Hg2Mg2SeTe3 (space group P3m1) by r²SCAN => unit cell volume 265.3 Å³, number of formula units Z 1, volume per atom 33.17 Å³
NaLiS (space group F-43m) by PET-MAD-S 1.6+D3(BJ) (machine-learned potential) => unit-cell volume (12 atoms) 228.2 Å³
V2Ru (space group I4/mmm) by PET-OMat-S (machine-learned potential) => unit cell volume 80.53 Å³, number of formula units Z 2, volume per atom 13.42 Å³
Ba3Ta5N10 (space group C2/m) by PBE => unit cell volume (Z = 2) 554.8 Å³
ScNb2B4 (space group Immm) by LDA => conventional cell volume (Z = 2) 145.0 Å³, volume per atom 10.36 Å³
Zr3N (space group P6322) by r²SCAN => conventional cell volume (8 atoms) 146.5 Å³, volume per atom 18.31 Å³
CoGa2Se4 (space group P-3m1) by r²SCAN+rVV10 => volume of the unit cell (7 atoms) 155.0 Å³
Cu3IrO5 (space group P63/mmc) by r²SCAN => cell volume 225.7 Å³, number of atoms in the cell 18
HfZrSe4 (space group R-3m) by PET-OMAD-S (machine-learned potential) => unit cell volume (hexagonal axes) 380.3 Å³, number of formula units Z 3
TiCuFeAl (space group F-43m) by HSE06 => unit cell volume 203.5 Å³, number of formula units Z 4, volume per atom 12.72 Å³
Rb2CuFeCl6 (space group I4/mmm) by HSE06 => unit cell volume 505.8 Å³, number of atoms in the cell 20
KAgCa2Br6 (space group Cmc21) by r²SCAN+rVV10 => unit-cell volume 1210 Å³, number of formula units Z 4, volume per atom 30.25 Å³
CrMoRu (space group Imma) by HSE06 => unit cell volume (Z = 4) 162.6 Å³
MnOsSe2 (space group P-4m2) by rev-vdW-DF2 => volume of the conventional unit cell 79.56 Å³, number of atoms in the cell 4
HgAl2O4 (space group P212121) by r²SCAN => conventional cell volume 371.0 Å³, number of formula units Z 4
alpha-bismuth triselenide by LDA => volume of the conventional unit cell (hexagonal axes, Z = 3) 405.7 Å³